{"compound": "Cd2STe", "space_group": "P-4m2, No. 115", "method": "r²SCAN", "unit cell volume [Å³]": 120.5, "number of formula units Z": 1}